Computed values

## Ba(110) on Al-ended Nb2AlC(0001) (211 MAX structure)
r²SCAN+rVV10 results
ideal work of separation: 1.57 J/m2
min(W_sep, 2γ_metal): 0.798 J/m2
wetting angle: 0 deg
film–substrate separation: 2.73 Å

## R32 Ni3Se2(10-11) on I4/mcm Hf2Ge(101)
r²SCAN+rVV10 results
ideal work of separation: 2.88 J/m2
shortest interatomic distance across the interface: 2.28 Å
contact potential difference Φ(Ni3Se2) − Φ(Hf2Ge): 1.09 eV

## Zn(0001)/TiSi(110) (FeB type)
r²SCAN+rVV10 results
ideal work of separation: 1.83 J/m2
min(W_sep, 2γ_metal): 1.15 J/m2
wetting angle: 0 deg
film–substrate separation: 1.61 Å

## Ag(111) on BaF2(110) (fluorite structure)
r²SCAN+rVV10 results
remark: this method failed a lab check: a work of adhesion's change between two substrates
ideal work of separation: 0.36 J/m2
min(W_sep, 2γ_metal): 0.36 J/m2
wetting angle: 135 deg

## Im-3m Nb(110) on P6/mmm LaCu2(10-11)
r²SCAN+rVV10 results
ideal work of separation: 2.91 J/m2
shortest interatomic distance across the interface: 2.55 Å
contact potential difference Φ(Nb) − Φ(LaCu2): 1.54 eV

## W(100) [Im-3m] on WB(001) [I4_1/amd]
r²SCAN+rVV10 results
ideal work of separation: 6.44 J/m2
shortest interatomic distance across the interface: 2.36 Å
contact potential difference Φ(W) − Φ(WB): -0.424 eV

## In(101) [I4/mmm] on ZnFe2O4(111) [Fd-3m]
r²SCAN+rVV10 results
remark: this method failed a lab check: work of separation
ideal work of separation: 1.36 J/m2

## As2Te3(001) [C2/m] on K2SnCl6(110) [Fm-3m]
r²SCAN+rVV10 results
ideal work of separation: 0.14 J/m2
shortest interatomic distance across the interface: 3.19 Å
interface dipole: 0.01 eV

## MoP2(010) [Cmc2_1] on ScSi(001) [Cmcm]
r²SCAN+rVV10 results
ideal work of separation: 1.78 J/m2
shortest interatomic distance across the interface: 2.21 Å
contact potential difference Φ(MoP2) − Φ(ScSi): 1.19 eV

## CsO(010) [Immm] on BaAgP(11-20) [P6_3/mmc]
r²SCAN+rVV10 results
ideal work of separation: 0.86 J/m2
shortest interatomic distance across the interface: 2.46 Å
interface dipole: -1.57 eV

## HfO2(100) [P4_2/nmc] on TaON(100) [P2_1/c], lattice match 2
r²SCAN+rVV10 results
ideal work of separation: 1.52 J/m2
shortest interatomic distance across the interface: 1.82 Å
interface dipole: -1.06 eV

## R-3m HgIn(01-12) on P63/mmc Be(0001)
r²SCAN+rVV10 results
ideal work of separation: 1.44 J/m2
shortest interatomic distance across the interface: 2.55 Å
contact potential difference Φ(HgIn) − Φ(Be): -1.48 eV

## NaCl(100) [Fm-3m] on ZnSb(100) [Pbca]
r²SCAN+rVV10 results
ideal work of separation: 0.189 J/m2
shortest interatomic distance across the interface: 3.22 Å
interface dipole: -0.126 eV

## Ni(111) on Pd2Si(10−11) (Fe2P structure)
r²SCAN+rVV10 results
remark: this method failed its lab check
ideal work of separation: 3.14 J/m2
min(W_sep, 2γ_metal): 3.14 J/m2
wetting angle: 74 deg

## YZn(110) [Pm-3m] on Mg3NF3(100) [Pm-3m]
r²SCAN+rVV10 results
remark: this method failed a lab check: work of separation
ideal work of separation: 0.90 J/m2

## Ir(111)/NiSi(011) (MnP type)
r²SCAN+rVV10 results
remark: this method failed its lab check
ideal work of separation: 4.24 J/m2
min(W_sep, 2γ_metal): 4.24 J/m2
wetting angle: 63 deg

## BaBiO3(111) [C2/m] on RbTbS2(10-14) [R-3m]
r²SCAN+rVV10 results
ideal work of separation: 0.999 J/m2
shortest interatomic distance across the interface: 1.68 Å
interface dipole: 0.0946 eV

## C2/c V2Se9(110) on I-4 Hg2GeSe4(001)
r²SCAN+rVV10 results
ideal work of separation: 0.26 J/m2
shortest interatomic distance across the interface: 2.80 Å
interface dipole: -0.17 eV

## TaSi2(0001) [P6_422] on PdGe(101) [Pnma]
r²SCAN+rVV10 results
ideal work of separation: 3.22 J/m2
shortest interatomic distance across the interface: 2.30 Å
contact potential difference Φ(TaSi2) − Φ(PdGe): -0.32 eV

## GaAs(110) [F-43m] on HfO2(110) [Fm-3m]
r²SCAN+rVV10 results
ideal work of separation: 0.773 J/m2
shortest interatomic distance across the interface: 1.85 Å
interface dipole: 1.80 eV

## NaCl(100) [Fm-3m] on SrWO4(001) [I4_1/a]
r²SCAN+rVV10 results
ideal work of separation: 0.616 J/m2
shortest interatomic distance across the interface: 2.29 Å
interface dipole: -0.454 eV

## TiN(001)/Y2Si2O7(111) (thortveitite type)
r²SCAN+rVV10 results
remark: this method failed a lab check: a work of adhesion's change between two substrates
ideal work of separation: 1.25 J/m2
min(W_sep, 2γ_metal): 1.25 J/m2
wetting angle: 107 deg

## RuSb2(010) [Pnnm] on CaCl2(100) [Pnnm]
r²SCAN+rVV10 results
ideal work of separation: 0.23 J/m2
shortest interatomic distance across the interface: 2.60 Å
interface dipole: -0.21 eV

## NiAl(110) [Pm-3m] on LaCrO3(100) [Pnma]
r²SCAN+rVV10 results
remark: this method failed a lab check: work of separation
ideal work of separation: 1.66 J/m2